Formula & System & Method & Migration energy barrier for 3D percolation [eV] \\
\hline
GaSb & La migration by the interstitial mechanism, zinc-blende, charge +3 & r2SCAN meta-GGA & 1.85 \\